AlInP₂ (P3m1, No. 156); rSCAN; volume of the conventional unit cell: 91.74 Å³; number of atoms in the cell: 4; volume per atom: 22.94 Å³
TiBe12 (I4/mmm); OFR2; unit-cell volume: 223.1 Å³; number of atoms in the cell: 26
BaPdScSe3 (Pnma); r2SCAN+rVV10; unit cell volume (24 atoms): 595.4 Å³; volume per atom: 24.81 Å³
LiPbGe (P63/mmc); AM05; unit cell volume: 132.5 Å³; number of formula units Z: 2
sulvanite Cu₃NbSe₄; r2SCAN; cell volume V: 181.3 Å³; number of atoms in the cell: 8; volume per atom: 22.66 Å³
CuIn₂LiTe₄ (I4̄, No. 82); PET-OMAD-S (machine-learned potential); volume of the conventional unit cell: 494.2 Å³; number of formula units Z: 2
Sr3HgSb2O9 (P-3m1); PET-OMat-S (machine-learned potential); volume of the conventional unit cell: 219.9 Å³; number of formula units Z: 1
chalcopyrite CuGaSe₂; PBE; unit cell volume (Z = 4): 365.2 Å³